1. PaCCl in C2/m: r²SCAN+rVV10 net magnetization 0.00 μB/atom
2. Y4Te3S4 in C2/m: r²SCAN+rVV10 theoretical smallest valence-to-conduction band separation at the same k-point 1.68 eV, theoretical energy gap including spin-orbit interaction 1.59 eV
3. Ba2Rh3PdBi4 in P-4m2: r²SCAN+rVV10 bulk resistivity times mean free path along the axis where the product is largest 43.3 ×10⁻¹⁶ Ω m²
4. Au2RuY3 in P4/mmm: vdW-DF3-opt2 volume per atom 21.5 Å3/atom
5. HfCe2Cs2S6 in C2/m: r²SCAN+rVV10 magnetic moment on the cerium atom 0.99 Bohr magnetons
6. C8H5F in P21: r²SCAN+rVV10 principal EFG component V_zz at the F site 27.4 ×10²¹ V/m², EFG asymmetry (F) 0.19
7. Ru2CrScC in P4/mmm: r2SCAN average partial charge on scandium by Bader partitioning 1.56 e, average partial charge on chromium by Bader partitioning 0.73 e, average partial charge on ruthenium by Bader partitioning -0.49 e, average partial charge on carbon by Bader partitioning -1.32 e
8. CoRuW6 in Pm-3: PET-OMat-S (machine-learned potential) (remark: without LO-TO splitting) highest phonon wavenumber at q = 0 (without LO–TO splitting) 255 cm-1
9. Sr2GaNbO6 in I4/m, Pr on Sr's site: HSE06 (remark: further charges may be stable; 4f levels left out) transition level ε(+1/0) measured from the VBM 4.31 eV, transition level ε(+1/0) measured down from the CBM 0.64 eV
10. MnRb2Cl4F2 in I4/mmm: r²SCAN+U+rVV10 shifted to the HSE06 gap long-wavelength refractive index 1.84, high-frequency dielectric constant ε_∞ 3.39, n(589 nm) 1.99, zero-frequency electronic birefringence Δn(0) 0.257, Δn at 589 nm 0.425, lowest photon energy with direct absorption coefficient α_dir ≥ 1 μm⁻¹ 2.38 eV
11. tetragonal WSi2(001) on an orthorhombic Ca2Si(001) substrate: r²SCAN+rVV10 shortest interfacial contact distance 2.36 Å, interface dipole 1.90 eV
12. Ag2CuAl3 in P-3m1, on the lattice of Pd2CuAl3: r2SCAN ρ_0 × λ (∥ c) 11.95 10⁻¹⁶ Ω m²